Computed values

* Li₅TaO₅ (C2/c, No. 15): r2SCAN phonon cut-off frequency ν_max 845 1/cm, maximum longitudinal phonon frequency at the Gamma point 845 1/cm, ⟨ω_ph⟩ 396 1/cm, Debye temperature from the mean phonon frequency 759 K, maximum phonon gap 12 1/cm, E_ZPE 73.6 meV atom⁻¹
* NbNiB₄ (Cmmm, No. 65): PET-OMat-S (machine-learned potential) (remark: without LO-TO splitting) highest-frequency Γ mode without LO–TO splitting 1022 1/cm
* Pd₆Cu₂Sb (C2/m, No. 12): r2SCAN L* 82, CIELAB a* 1, CIELAB b* 8, chroma in the CIE L*a*b* colour space 8
* YNbSi (I4/mmm, No. 139): r2SCAN avg. Bader vol. (Y) 17.0 Å3, avg. Bader vol. (Nb) 17.8 Å3, avg. Bader vol. (Si) 27.3 Å3
* Li₃Hg₂SbO₆ (C2/m, No. 12): r2SCAN electric field gradient V_zz at Sb 3.32 ×10²¹ V/m², asymmetry parameter of the electric field gradient at Sb 0.44, absolute value of the nuclear quadrupole coupling constant of antimony 43.6 MHz, position of the highest-frequency peak in the antimony NQR spectrum 12.6 MHz
* KCuNpS₃ (Cmcm, No. 63), (010) surface plane, terminated by K over 2 S: r2SCAN local magnetic moment of the topmost Np atoms 2.95 μ_B
* Ti₂TaB₄ (Imm2, No. 44): r2SCAN bulk modulus K 261 GPa
* Mg₂PdSn (P4/mmm, No. 123): r2SCAN electric field gradient V_zz at Mg 0.28 ×10²¹ V/m², asymmetry parameter of the electric field gradient at Mg 0.00, absolute value of the nuclear quadrupole coupling constant of magnesium 1.36 MHz, position of the highest-frequency peak in the magnesium NQR spectrum 0.408 MHz, electric field gradient V_zz at Pd 3.55 ×10²¹ V/m², asymmetry parameter of the electric field gradient at Pd 0.00
* full-Heusler Co₂ZrGa: r2SCAN modulus of rigidity 89.3 GPa, elastic modulus (E) 224 GPa, transverse contraction ratio 0.26, ρ_calc 8.29 g/cc, bulk modulus (K) 153 GPa, universal elastic anisotropy index 0.10
* TlNbTeO₆ (Ima2, No. 46): a switching path (energies and Berry phases in r2SCAN) intrinsic coercive electric field E_c 3.2 MV/cm
* Y2CoF8 (C2/m): r2SCAN+U density-of-states mass of conduction electrons 11 m₀, effective density of states at the conduction band edge at 300 K 8.7e+20 per cm³, energy separation to the next conduction band of the same spin 1.03 eV, absolute energy difference between the majority- and minority-spin conduction band edges 1.54 eV, m*_DOS,h 22 m₀, valence-band effective DOS at 300 K 2.5e+21 per cm³
* ZnIn2GeO6 (R3): r2SCAN+SOC r2SCAN band gap with spin-orbit coupling 2.13 eV